Computed values

Calculations on AlB2-type ZrB2 in P6/mmm with DFT-PBE yield a unit-cell volume of 30.82 Å³ and a number of formula units Z of 1.
Calculations on FeF3 in Pm-3m, #221 with DFT-PBEsol yield a unit-cell volume (Z = 1) of 57.57 Å³.
Calculations on ScYAlN3 in Cc, #9 with DFT-r2SCAN yield a unit-cell volume of 329.0 Å³ and a number of atoms in the cell of 24.
Calculations on CsRbSn2Bi2 in P3m1, #156 with r²SCAN+rVV10 yield a unit cell volume of 248.4 Å³ and a number of formula units Z of 1.
With DFT-r2SCAN, we obtain for La5Cu4Ag in P4/mmm a unit cell volume of 249.2 Å³ and a number of atoms in the cell of 10.
Calculations on Cs6W2MoO12 in C2/c, #15 with DFT-r2SCAN yield a unit cell volume of 1867 Å³ and a number of atoms in the cell of 84.
With DFT-PBEsol, we obtain for CdSnPbCl6 in P312, #149 a volume of the unit cell (Z = 1) of 251.2 Å³.
With DFT-r2SCAN, we obtain for CoNi4Al5 in P4/mmm, #123 a unit cell volume (Z = 1) of 116.8 Å³ and a volume per atom of 11.68 Å³.
With DFT-PBEsol, we obtain for MgHfZn2 in Pmmn, #59 a cell volume V (Z = 2) of 141.3 Å³.
With DFT-HSE06, we obtain for Ti4WO11 in C2/m, #12 a unit cell volume (32 atoms) of 402.2 Å³.
With DFT-r2SCAN, we obtain for PrNi2As2 in P4/nmm a volume of the unit cell of 166.8 Å³ and a number of atoms in the cell of 10.
Calculations on CaB2O4 in Pbcn with DFT-HSE06 yield a volume of the conventional unit cell of 312.5 Å³ and a number of formula units Z of 4.
With PET-MAD-S 1.6 (machine-learned potential), we obtain for InBSb2 in P-4m2 a unit cell volume of 102.2 Å³ and a number of atoms in the cell of 4.
Calculations on InSn in Pm-3m with SevenNet-0 (machine-learned potential) yield a volume of the conventional unit cell (2 atoms) of 54.89 Å³.
Calculations on Cr2Ti5O13 in P-1, #2 with r²SCAN+U yield a unit-cell volume of 413.6 Å³ and a number of formula units Z of 2.
With DFT-PBEsol, we obtain for In5As4Sb in R-3m a unit cell volume (hexagonal axes, 30 atoms) of 707.4 Å³.
With rev-vdW-DF2, we obtain for HfS2 in P6_3/mmc, #194 a volume of the conventional unit cell of 131.3 Å³, a number of formula units Z of 2 and a volume per atom of 21.89 Å³.
With DFT-r2SCAN, we obtain for Mg2Rh4Ga3 in C2/m a unit cell volume of 264.6 Å³, a number of formula units Z of 2 and a volume per atom of 14.70 Å³.
Calculations on Cd2STe in P3m1, #156 with Stillinger-Weber (force field) yield a conventional cell volume of 116.5 Å³ and a number of formula units Z of 1.
Calculations on Ti3AlC2 in P63/mmc with optB86b-vdW yield a unit cell volume of 151.2 Å³ and a number of atoms in the cell of 12.
With r²SCAN+D4, we obtain for Mo2Te3S in Cm, #8 a conventional cell volume of 295.2 Å³ and a number of formula units Z of 2.
Calculations on SrNiAgSi in R3m, #160 with SevenNet-l3i5 (machine-learned potential) yield a volume of the conventional unit cell (hexagonal axes) of 250.3 Å³ and a number of atoms in the cell of 12.
With DFT-PBEsol, we obtain for NbMoPt6 in P4/mmm a unit cell volume (Z = 1) of 122.3 Å³.
With MS0, we obtain for BaSiF6 in R-3m a cell volume (hexagonal axes, Z = 3) of 316.2 Å³.
Calculations on NaBa3SiSb in P21/m with r²SCAN+rVV10 yield a volume of the conventional unit cell (Z = 2) of 437.6 Å³.
With DFT-r2SCAN, we obtain for TaPd2Ge3 in Pnma, #62 a volume of the conventional unit cell of 397.2 Å³ and a number of atoms in the cell of 24.
With DFT-PBEsol, we obtain for ZnRh2Se4 in Fd-3m, #227 a unit cell volume of 1120 Å³ and a number of formula units Z of 8.
With rVV10, we obtain for TiFe2Cd in P4/mmm, #123 (remark: doubtful) a unit-cell volume of 57.45 Å³, a number of formula units Z of 1 and a volume per atom of 14.36 Å³.
With PET-OMat-S+D3(BJ) (machine-learned potential), we obtain for W2SSe3 in Pmc2_1, #26 a conventional cell volume of 232.8 Å³, a number of formula units Z of 2 and a volume per atom of 19.40 Å³.
Calculations on B3As2Sb in I-4m2, #119 with PET-OMAD-S (machine-learned potential) yield a unit cell volume of 179.4 Å³ and a number of formula units Z of 2.
Calculations on InGa2AlSe6 in R3, #146 with PET-MAD-S 1.6 (machine-learned potential) yield a unit cell volume (hexagonal axes) of 668.5 Å³, a number of formula units Z of 3 and a volume per atom of 22.28 Å³.
With DFT-r2SCAN, we obtain for Nb2ZrCN2 in P3m1 a cell volume (Z = 1) of 68.31 Å³.